First-principles data

## Ag1 Ga1 Hg2 S4 (#121), Hg-site Nd
r2SCAN with HSE06 band edges results
remark: 4f levels left out
(1+/0) donor level above the valence band: 1.18 eV
(1+/0) donor level below the conduction band: 0.01 eV

## alpha-B6O, O-site Cl
r2SCAN with HSE06 band edges results
remark: further charges may be stable
(1+/0) donor level above the valence band: 2.70 eV
(1+/0) donor level below the conduction band: 0.11 eV

## 4H-SiC (P63mc), P on C's site next to Si on C's site
HSE06 results
(2+/1+) double donor level above the valence band: 0.07 eV
(2+/1+) double donor level below the conduction band: 3.07 eV

## tetragonal NaBH4 (#137), B-site Si
DD-RSH-CAM results
remark: further charges may be stable
(1+/1-) transition level above the valence band: 6.73 eV
(1+/1-) transition level below the conduction band: 3.22 eV

## Cd2Ge2As3P (C2), C on As's site, site 4c at 0.25 0.26 0.72
DD-RSH-CAM results
(0/1-) acceptor level above the valence band: 0.02 eV
(0/1-) acceptor level below the conduction band: 0.87 eV

## Sr5Ti2N6 (C2/c), La on Sr's site, site 8f at 0.16 0.38 0.72
r2SCAN with HSE06 band edges results
remark: further charges may be stable
(1+/0) donor level above the valence band: 2.23 eV
(1+/0) donor level below the conduction band: 0.36 eV

## m-ZrO2, N–Si complex (N_{O}–Si_{Zr})
HSE06 results
remark: N_O–Si_Zr(+4) has rearranged away from the named sites
(4+/3+) transition level above the valence band: 1.29 eV
(4+/3+) transition level below the conduction band: 3.92 eV

## Ca3Al2N4 (C2/c), Al vacancy
r2SCAN with HSE06 band edges results
(2-/3-) triple acceptor level above the valence band: 1.48 eV
(2-/3-) triple acceptor level below the conduction band: 2.26 eV